compound, space group, method, result
GaAsO4, C2221, DFT (PBEsol), unit cell volume 361.0 Å³; number of formula units Z 4; volume per atom 15.04 Å³
NbAl₂, Fm-3m, DFT (PBE), unit-cell volume (12 atoms) 243.8 Å³; volume per atom 20.31 Å³
Sn₂AsP, Amm2, r2SCAN meta-GGA, volume of the conventional unit cell 571.6 Å³; number of formula units Z 6
YFe₂AsP, Fmm2, HISS+SOC, volume of the conventional unit cell 281.2 Å³; number of formula units Z 4
WMoIrRh, Pmmm, DFT (PBEsol), conventional cell volume 57.94 Å³; number of formula units Z 1; volume per atom 14.49 Å³
M-YTaO4, C2/c, DFT (PBEsol), volume of the conventional unit cell 289.8 Å³; number of formula units Z 4
ordered PbTe₀.₅Se₀.₅, P4/mmm, GFN1-xTB (tight binding), unit cell volume (4 atoms) 112.9 Å³
LiYbGa₄, P-6m2, r2SCAN meta-GGA, conventional cell volume (6 atoms) 109.9 Å³; volume per atom 18.32 Å³